Calculations on HfRuVN₃ (space group #44) with TM (remark: doubtful: a missing or small moment may come from starting with too little spin, or none) yield a volume of the unit cell of 127.5 Å³, a number of atoms in the cell of 12 and a volume per atom of 10.62 Å³. Calculations on Fe₁₁O₁₆ (space group #5) with r²SCAN+U yield a volume of the unit cell of 599.4 Å³ and a number of atoms in the cell of 54. Calculations on GaAl₂B₃Sb₆ (space group #156) with PET-MAD-S 1.6 (machine-learned potential) yield a volume of the unit cell of 280.8 Å³ and a number of atoms in the cell of 12. Calculations on CaMg₂Al₂₀ (space group #156) with r2SCAN yield a volume of the unit cell (69 atoms) of 1199 Å³. With PBEsol, we obtain for Ti₇C (space group #160) a volume of the unit cell (hexagonal axes, Z = 3) of 368.9 Å³. With r²SCAN+rVV10, we obtain for Lu₂Cr₄GaAl (space group #166) a volume of the unit cell (hexagonal axes) of 415.7 Å³ and a number of formula units Z of 3. With PET-OMAD-S (machine-learned potential), we obtain for NaCl-type YS a volume of the unit cell (Z = 4) of 162.6 Å³. With r²SCAN+rVV10, we obtain for NaAlSi (space group #129) a volume of the unit cell of 122.5 Å³, a number of atoms in the cell of 6 and a volume per atom of 20.42 Å³.